First-principles data

## CaHAsO4·2H2O (Cc)
r2SCAN+rVV10 results
hole DOS effective mass: 14 mₑ
valence band effective density of states Nv at 300 K: 1.4e+21 cm^-3
ΔE(VB1–VB2): 0.01 eV

## Ag2SiS3 (C2/c)
DFT-r2SCAN results
m* of holes at 5° from the normal to (001): 0.81 mₑ
hole mass along the b-axis: 1.4 mₑ
hole effective mass mh* at 5° from [100]: 3.6 mₑ